Sr3Mn2FeO9 (P-3m1); HSE06; calculated energy gap for one spin direction: 2.00 eV
AgMn2S4 (Fd-3m); HSE06; calculated energy gap for one spin direction: 2.11 eV
La<sub>8</sub>CoMn<sub>7</sub>O<sub>24</sub> (Pm-3m); HSE06; calculated energy gap for one spin direction: 3.91 eV
Ti<sub>2</sub>VO<sub>5</sub> (Cmcm); HSE06; calculated energy gap for one spin direction: 5.43 eV
cesium potassium zinc fluoride Cs3KZn2F9 (P-3m1); HSE06; calculated energy gap for one spin direction: 7.87 eV
Pa(SO4)3 (P63/m); HSE06; calculated energy gap for one spin direction: 4.05 eV
Na<sub>3</sub>Li<sub>2</sub>AlF<sub>9</sub> (P-3m1); HSE06; calculated energy gap for one spin direction: 9.27 eV
Mn<sub>2</sub>Se<sub>2</sub>S (R-3m); HSE06; calculated energy gap for one spin direction: 2.11 eV
ordered Sr<sub>0.5</sub>Ca<sub>3.5</sub>Mn<sub>3</sub>TiO<sub>10</sub> (P1); HSE06; calculated energy gap for one spin direction: 2.90 eV
FeCrN2 (I-42d); HSE06; calculated energy gap for one spin direction: 2.45 eV
Rb<sub>2</sub>Cu<sub>3</sub>AcF<sub>12</sub> (R-3m); HSE06; calculated energy gap for one spin direction: 7.48 eV
TlNiCrS3 (P21/m); HSE06; calculated energy gap for one spin direction: 2.08 eV